Task: estimate the r2SCAN result for tetragonal Ti4NbN5 [I4/m, No. 87].
Answer: net magnetization 0.00 μB per atom

Task: estimate the PBEsol result for WS2: monolayer WS2 with 3 W removed, structure eb7b40.
Answer: energy relative to the initial configuration 0.29 eV